With r2SCAN, we obtain for a (112̄) slab of lanthanum tantalum oxide (La₅Ta₂O₁₂) (#12) (O termination above TaO₄) a surface energy of 0.72 J/m².